Computed values

According to r2SCAN, pyroxene-type BiGaO3 has a percent expansion of the a axis for 1% volume expansion of 0.30, a percent change in lattice parameter b per 1% change in volume of 0.07 and a percentage lattice strain Δc/c at 1% volume dilatation of 0.63.
According to r2SCAN, β-YAl3 (R-3m) has a percent expansion of the a axis for 1% volume expansion of 0.40 and a percentage lattice strain Δc/c at 1% volume dilatation of 0.21.
At the r²SCAN+U level, Ruddlesden–Popper Sr4Cr3O10 shows a percent expansion of the a axis for 1% volume expansion of 0.35 and a percentage lattice strain Δc/c at 1% volume dilatation of 0.31.
At the r²SCAN+U level, Mg2CoNb2O8 (C2/c) shows a percent expansion of the a axis for 1% volume expansion of 0.38, a percent change in lattice parameter b per 1% change in volume of 0.32 and a percentage lattice strain Δc/c at 1% volume dilatation of 0.29.
At the r2SCAN level, ScAlCO (R-3m) shows a percent expansion of the a axis for 1% volume expansion of 0.33 and a percentage lattice strain Δc/c at 1% volume dilatation of 0.35.
According to r2SCAN, BaLaCuS3 (Pnma) has a percent expansion of the a axis for 1% volume expansion of 0.32, a percent change in lattice parameter b per 1% change in volume of 0.31 and a percentage lattice strain Δc/c at 1% volume dilatation of 0.37.
At the r²SCAN+rVV10 level, Cs3Lu2Cl9 (R-3c) shows a percent expansion of the a axis for 1% volume expansion of 0.31 and a percentage lattice strain Δc/c at 1% volume dilatation of 0.38.
At the r2SCAN level, Zr6CuBi2 (P-62m) shows a percent expansion of the a axis for 1% volume expansion of 0.29 and a percentage lattice strain Δc/c at 1% volume dilatation of 0.42.